First-principles data

Tl3YSb2S6 [C2/m] / r2SCAN+rVV10 / volume 26 Å³ per atom
HgZnSe2 [P-4m2], at 300 K / r2SCAN+rVV10 / median free path (heat carriers) 8.8 nm / median speed (heat carriers) 1.7 km/s / median lifetime (heat carriers) 4.3 ps